Computed values

La2PdO4 (P4/ncc) by r²SCAN -> absolute value of eQV_zz/h at the oxygen nucleus 5.94 MHz, highest nuclear quadrupole resonance frequency of oxygen 1.78 MHz